First-principles data

Au₂Ga₃Y₂ in C2/m, #12
functional: r²SCAN
energy above hull: 69 meV/atom
cohesive energy: 4.11 eV/atom
states at Fermi level: 0.30 per eV per atom
unenhanced Sommerfeld coefficient: 4.97 mJ/(mol K²)
density: 9.32 g/cm³
formation energy with spin-orbit coupling: -0.762 eV/atom